Simulation summary

At the DFT-r2SCAN level, Y$_{3}$Mg$_{3}$PtCuAg [P-6, #174] shows an unscreened Drude plasma energy of 3.86 eV, a minimum unscreened ħω_p over polarizations of 3.32 eV, a lowest plasmon frequency of 11.93 eV, a LSPR quality factor −ε′/ε″ (λ = 633 nm) of 0.57, a total solar absorptance of an opaque surface of 35 % and a visible light transmittance of a 10 nm film of 30 %.
According to r2SCAN+rVV10 shifted to the HSE06 gap, Tl$_{2}$CuAuCl$_{6}$ [I4/mmm, #139] has an ordinary index n$_{o}$ at 589 nm (E ⊥ c) of 0.80 and a c-axis refractive index at 589 nm of 2.57.
According to WC, L12 CrNi3 [Pm-3m] (+1% uniaxial strain along [001]) has a calculated energy band gap of 0.00 eV.
At the DFT-HSE06 level, Fr$_{4}$TlCl$_{5}$ [I4, #79] shows a calculated energy band gap of 5.12 eV.
According to DFT-r2SCAN, CsCl-type RuSi [Pm-3m] has a shear modulus μ of 119 GPa and a Young's modulus (Y) of 313 GPa.
At the r2SCAN+rVV10 level, Tl$_{2}$IrBr$_{2}$Cl$_{4}$ [C2/m, #12] shows a Cl-site V$_{zz}$ of 18.7 ×10²¹ V/m², an EFG asymmetry (Cl) of 0.06, a magnitude of C$_{Q}$(Cl) of 36.9 MHz and a highest ν$_{NQR}$(Cl) of 18.5 MHz.
At the Meep, on r2SCAN level, Ta$_{3}$FeRu$_{2}$ [Cmmm, #65] shows a wire-grid PER at 248 nm of 34.5 dB and a wire-grid transmittance T at λ = 248 nm of 48 %.
According to r2SCAN+rVV10, C$_{12}$H$_{12}$CoN$_{10}$O$_{2}$S$_{2}$ [P2$_{1}$/c, #14] has a magnitude of C$_{Q}$(O) of 8.11 MHz, a highest ν$_{NQR}$(O) of 2.23 MHz, a S-site V$_{zz}$ of 21.2 ×10²¹ V/m², an EFG asymmetry (S) of 0.07, a magnitude of C$_{Q}$(S) of 35.5 MHz and a highest ν$_{NQR}$(S) of 17.8 MHz.
At the DFT-HSE06 level, NiAg [Pmma, #51] shows a magnetic moment per atom of 0.46 μB per atom.
At the r2SCAN with HSE06 band edges level, a Mg-on-Sn antisite (MgSn) in Mg$_{2}$SnSiP$_{4}$ [I-4, #82] (remark: further charges may be stable) shows a N$_{unpaired}$ (q = -1) of 1 and a N$_{unpaired}$ (q = -2) of 0.00.
According to r2SCAN+SOC, SrCaZnSb$_{2}$ [Cmc2$_{1}$, #36] (remark: The undoped crystal's own electrons and holes change the coefficient by 10 μV/K or more up to 10¹⁹ per cm³ at 600 K and up to 10¹⁹ at 900 K, and the second set's often at heavier doping and lower temperature too. Those values, of which some even have their sign reversed, hang on the gap, and on giving electrons and holes the same relaxation time. r2SCAN usually makes a gap too narrow. HSE06 gives these bands a gap of 0.42 eV) has an intrinsic conductivity normalised by the relaxation time τ at 300 K of 0.0060 ×10¹⁸ per Ω m s, an intrinsic conductivity normalised by the relaxation time τ at 600 K of 0.22 ×10¹⁸ per Ω m s and an intrinsic conductivity normalised by the relaxation time τ at 900 K of 0.95 ×10¹⁸ per Ω m s.
At the DFT-r2SCAN level, a (010)-oriented surface of CaIrO$_{4}$ [P2$_{1}$/c, #14] (t$_{film}$ = 5.1 Å) shows a max. atomic spin moment m$_{s}$ of 0.373 μ_B.
According to Slack's formula on r2SCAN's elastic constants, ScGaO3 [C2/m] has a phonon thermal conductivity at T = 300 K (Slack model) of 9.06 W/(m·K).
At the DFT-r2SCAN level, SrF$_{3}$ [P2$_{1}$/m, #11] shows a Sr-site V$_{zz}$ of 2.50 ×10²¹ V/m², an EFG asymmetry (Sr) of 0.01, a magnitude of C$_{Q}$(Sr) of 18.4 MHz and a highest ν$_{NQR}$(Sr) of 3.07 MHz.
At the DFT-r2SCAN level, NiPt$_{3}$Si$_{4}$ [P2$_{1}$/m, #11] shows an average interband contribution to Im(ε) in the 800–2500 nm range of 18.
At the Boltzmann equation in the hybrid HSE06 level, Hf$_{2}$GaN [P6$_{3}$/mmc, #194] shows a κ$_{C}$/(κ$_{P}$ + κ$_{C}$) at 300 K (phonon BTE, HSE06) of 0.46 % and a HSE06-BTE average phonon linewidth normalized by frequency at 300 K of 0.73 %.